DFT results

formula; symmetry; system; functional; result
trigonal SrMn₂Sb₂(101̄1) surface; P3̄m1; Mn-terminated, with Sb beneath; r²SCAN+rVV10; surface relaxation Δz of the outer Mn atoms (relative to the slab center, outward positive) -0.61 Å
ThB4; P4/mbm; (100) surface, ending in ThB over B; r2SCAN; "surface relaxation Δz of the outer B atoms (relative to the slab center, outward positive) 0.02 Å; surface relaxation Δz of the outer Th atoms (relative to the slab center, outward positive) -0.05 Å"
tetragonal NbMo₇(0 0 1) surface; P4/mmm; terminated by a half-occupied layer of NbMo, with 2 Mo beneath; r2SCAN; "surface relaxation Δz of the outer Nb atoms (relative to the slab center, outward positive) -0.14 Å; surface relaxation Δz of the outer Mo atoms (relative to the slab center, outward positive) -0.26 Å"
monoclinic Co₂Al₉(1 1 1) surface; P2₁/c; Al-terminated, with Al and 2 Al beneath; r2SCAN; surface relaxation Δz of the outer Al atoms (relative to the slab center, outward positive) -0.12 Å